Within r²SCAN, Mg₂Zn₂In (space group P4/mbm) is found to have a N(E_F) of 0.32 per eV per atom.
Ba₃Ag₉Zn₂ (space group Immm) was studied in r²SCAN, where its N(E_F) equals 0.35 per eV per atom.
Hf₄N₃ (space group R3m) was studied in r²SCAN, where its N(E_F) equals 0.38 per eV per atom.
Sc₆IrAg₅ (space group Cmmm) was studied in r²SCAN, where its N(E_F) equals 0.68 per eV per atom.
Within r²SCAN, Pd8GeBi2 (space group C2/m) is found to have a N(E_F) of 0.35 per eV per atom.
Within r²SCAN, HfTi4In (space group Cmmm) is found to have a N(E_F) of 0.91 per eV per atom.
RuRhGaSi (space group F4̄3m) was studied in r²SCAN, where its N(E_F) equals 0.28 per eV per atom.
Within r²SCAN, Zr₃Se (space group Pnma) is found to have a N(E_F) of 0.61 per eV per atom.
Y3CuSi2 (space group Pnma) was studied in r²SCAN, where its N(E_F) equals 0.59 per eV per atom.
Within r2SCAN+rVV10, Ta₂PdSe₇ (space group C2/m) is found to have a N(E_F) of 0.099 per eV per atom.
CaPd₅B₂ (space group Immm) was studied in r²SCAN, where its N(E_F) equals 0.19 per eV per atom.
BaCoGa₂ (space group Cmcm) was studied in r²SCAN, where its N(E_F) equals 0.45 per eV per atom.
Within r²SCAN, Y₈C₃Se₄S (space group R3̄m) is found to have a N(E_F) of 0.23 per eV per atom.
Sr2Ir3AuGe4 (space group P-4m2) was studied in r²SCAN, where its N(E_F) equals 0.59 per eV per atom.
Within r²SCAN, Ta₃Rh₂Ir (space group P4/mmm) is found to have a N(E_F) of 0.71 per eV per atom.
Within r²SCAN, Ca₂Pd₃CuAs₄ (space group P4̄m2) is found to have a N(E_F) of 0.31 per eV per atom.
Hf₄SnTe₅ (space group C2/m) was studied in r2SCAN+rVV10, where its N(E_F) equals 0.38 per eV per atom.
Ag6Au2Zn (space group C2/m) was studied in r²SCAN, where its N(E_F) equals 0.25 per eV per atom.
Within r²SCAN, CaPtIn₅ (space group P4/mmm) is found to have a N(E_F) of 0.33 per eV per atom.
Within r2SCAN+rVV10, Y₂S (space group P4/nmm) is found to have a N(E_F) of 0.34 per eV per atom.
Within r²SCAN, ordered YbGe₀.₇₅Si₀.₂₅ (space group Pmm2) is found to have a N(E_F) of 0.93 per eV per atom.
Cu₄Zn₃Ga₂ (space group R3̄m) was studied in r²SCAN, where its N(E_F) equals 0.25 per eV per atom.
Within r²SCAN, Sr₂Au₃Ga₄Si (space group P4̄m2) is found to have a N(E_F) of 0.40 per eV per atom.
LaZn₂Al₃ (space group P6/mmm) was studied in r²SCAN, where its N(E_F) equals 0.49 per eV per atom.